Calculated properties

r2SCAN+U gives iron(II) titanate in Cc a shear modulus G of 72.7 GPa, a Young's modulus (Y) of 192 GPa, a Poisson's ratio of 0.32, a theoretical density of 4.79 g cm⁻³, a bulk modulus under hydrostatic loading of 177 GPa and an A<sub>U</sub> of 0.30. In the lab, FeTiO3 (ilmenite, R-3) shows a density of 4.7 g/cm³ and a bulk modulus of 177 GPa (K' fixed at 4, high-pressure X-ray diffraction). r²SCAN predicts that Ti<sub>3</sub>O<sub>5</sub>(SeO<sub>3</sub>) in P1 has a shear modulus G of 41.2 GPa, a Young's modulus (Y) of 106 GPa, a Poisson's ratio of 0.29, a theoretical density of 3.74 g cm⁻³, a bulk modulus under hydrostatic loading of 75.8 GPa and an A<sub>U</sub> of 1.0. r²SCAN gives CaPdGa2Al in Imm2 a shear modulus G of 33.5 GPa, a Young's modulus (Y) of 88.1 GPa, a Poisson's ratio of 0.31, a theoretical density of 5.43 g cm⁻³, a bulk modulus under hydrostatic loading of 78.0 GPa and an A<sub>U</sub> of 0.33. r2SCAN+U gives NaBi<sub>2</sub>FeO<sub>6</sub> in R3 a shear modulus G of 49 GPa and a Young's modulus (Y) of 127 GPa. r²SCAN predicts that Fe2Al3Si in Fd-3m has a shear modulus G of 94.9 GPa, a Young's modulus (Y) of 231 GPa, a Poisson's ratio of 0.22, a theoretical density of 4.75 g cm⁻³, a bulk modulus under hydrostatic loading of 136 GPa and an A<sub>U</sub> of 0.02. r²SCAN predicts that Pb<sub>4</sub>Ga<sub>4</sub>GeS<sub>12</sub> in P-42<sub>1</sub>c has a shear modulus G of 16.5 GPa, a Young's modulus (Y) of 41.6 GPa, a Poisson's ratio of 0.26, a theoretical density of 5.12 g cm⁻³, a bulk modulus under hydrostatic loading of 28.3 GPa and an A<sub>U</sub> of 0.45. In the lab, Pb4Ga4GeS12 (P-421c) shows a density of 5.281 g/cm³ (tetragonal, calculated from X-ray cell). r2SCAN+rVV10 gives Ca<sub>2</sub>Ni<sub>2</sub>Cu in Cmce a shear modulus G of 31 GPa and a Young's modulus (Y) of 82 GPa. r²SCAN gives Y<sub>4</sub>Mg<sub>5</sub>Zr in P4/mmm a shear modulus G of 27.1 GPa, a Young's modulus (Y) of 68.5 GPa, a Poisson's ratio of 0.26, a theoretical density of 3.55 g cm⁻³, a bulk modulus under hydrostatic loading of 47.7 GPa and an A<sub>U</sub> of 3.2. r²SCAN predicts that Na<sub>2</sub>Zn<sub>3</sub>F<sub>8</sub> in C2/m has a shear modulus G of 20.4 GPa, a Young's modulus (Y) of 54.5 GPa, a Poisson's ratio of 0.34, a theoretical density of 3.91 g cm⁻³, a bulk modulus under hydrostatic loading of 54.8 GPa and an A<sub>U</sub> of 0.62. r²SCAN predicts that Ag<sub>3</sub>BiF<sub>7</sub> in Cm has a shear modulus G of 11.3 GPa, a Young's modulus (Y) of 31.7 GPa, a Poisson's ratio of 0.40, a theoretical density of 6.42 g cm⁻³, a bulk modulus under hydrostatic loading of 41.4 GPa and an A<sub>U</sub> of 1.8. r²SCAN predicts that La2Mg4NiIr in Amm2 has a shear modulus G of 24.3 GPa, a Young's modulus (Y) of 64.2 GPa, a Poisson's ratio of 0.32, a theoretical density of 5.74 g cm⁻³, a bulk modulus under hydrostatic loading of 58.3 GPa and an A<sub>U</sub> of 2.2. r2SCAN+U predicts that CaZn<sub>3</sub>V<sub>4</sub>O<sub>12</sub> in P-1 has a shear modulus G of 104 GPa, a Young's modulus (Y) of 269 GPa, a Poisson's ratio of 0.29, a theoretical density of 5.28 g cm⁻³, a bulk modulus under hydrostatic loading of 218 GPa and an A<sub>U</sub> of 0.22. r²SCAN gives Mg<sub>8</sub>Ir<sub>2</sub>Pd in Immm a shear modulus G of 25.4 GPa, a Young's modulus (Y) of 68.8 GPa, a Poisson's ratio of 0.35, a theoretical density of 5.81 g cm⁻³, a bulk modulus under hydrostatic loading of 78.0 GPa and an A<sub>U</sub> of 6.4. r²SCAN gives Na2BaCuV2O8 in C2/c a shear modulus G of 33.8 GPa, a Young's modulus (Y) of 87.8 GPa, a Poisson's ratio of 0.30, a theoretical density of 4.24 g cm⁻³, a bulk modulus under hydrostatic loading of 72.0 GPa and an A<sub>U</sub> of 0.40. r2SCAN+rVV10 predicts that BeCl2 in P42/nmc has a shear modulus G of 18 GPa and a Young's modulus (Y) of 44 GPa. r²SCAN predicts that magnesium germanium nitride in Pmc2<sub>1</sub> has a shear modulus G of 87 GPa and a Young's modulus (Y) of 221 GPa.